r2SCAN predicts that Mn6V5Si [Cmmm] has an elastic constant (C44) of 104 GPa, an elastic constant (C55) of 103 GPa and an elastic constant (C66) of 65.2 GPa.
r2SCAN and HSE06 gives VCsP2S7 [C2] an elastic constant (C11) of 74.0 GPa, an elastic constant (C12) of 12.4 GPa, an elastic constant (C13) of 7.2 GPa, an elastic constant (C22) of 44.8 GPa, an elastic constant (C23) of 3.7 GPa and an elastic constant (C33) of 16.4 GPa.
r2SCAN+rVV10 predicts that Sb2O3 [C2/m] has an elastic constant (C11) of 39.3 GPa, an elastic constant (C12) of -0.9 GPa, an elastic constant (C13) of 6.1 GPa, an elastic constant (C22) of 176 GPa, an elastic constant (C23) of 17.5 GPa and an elastic constant (C33) of 50.4 GPa.
r2SCAN+rVV10 gives Sn2BiAgSe4 [P2/m] an elastic constant (C44) of 35.4 GPa, an elastic constant (C55) of 34.2 GPa, an elastic constant (C66) of 26.6 GPa, an elastic constant (C15) of -17.9 GPa, an elastic constant (C25) of 13.4 GPa and an elastic constant (C35) of -5.1 GPa.
r2SCAN predicts that HfAuZn2 [Cmcm] has an elastic constant (C44) of 54.9 GPa, an elastic constant (C55) of 95.6 GPa and an elastic constant (C66) of 48.6 GPa.
r2SCAN gives AlIn3Ag4Sr2 [P-4m2] an elastic constant (C11) of 69.8 GPa, an elastic constant (C12) of 39.8 GPa, an elastic constant (C13) of 54.1 GPa, an elastic constant (C33) of 77.6 GPa and an elastic constant (C66) of 19.4 GPa.
r2SCAN+rVV10 predicts that C6H14N4O2 [C2/c] has an elastic constant (C11) of 24.0 GPa, an elastic constant (C12) of 37.2 GPa, an elastic constant (C13) of 6.2 GPa, an elastic constant (C22) of 107 GPa, an elastic constant (C23) of -1.8 GPa and an elastic constant (C33) of 55.5 GPa.
r2SCAN predicts that KNa2AuO2 [Pnnm] has an elastic constant (C44) of 25.1 GPa, an elastic constant (C55) of 25.4 GPa and an elastic constant (C66) of 39.9 GPa.